According to DFT-PBE, NbO2 (space group P21/c, no. 14) has a total spin moment per formula unit of 0.00 μB.
According to r2SCAN+rVV10, ScGeS3 (space group R-3) has a magnetic moment of 0.00 μB per formula unit.
At the DFT (r2SCAN) level, alpha-Ta2C (space group P-3m1) shows a net moment of 0.00 μB/formula unit.
At the r2SCAN+U level, Sr2Ti2AsF5 (space group P2/c, no. 13) shows a total magnetic moment of 0.00 μB per formula unit.